At the HSE06 level, a SrCu3O4(111) slab in Cmmm (terminated by O over Cu, O and SrCu, from the bulk band edges) shows a surface ionization energy of 5.46 eV.